Computed values

r2SCAN+rVV10 predicts that Si16Sb8As30Te9 (space group P-3, No. 147) (spin-restricted) has a density of 4.77 g cm⁻³ and an atomization energy per atom of 3.46 eV atom⁻¹.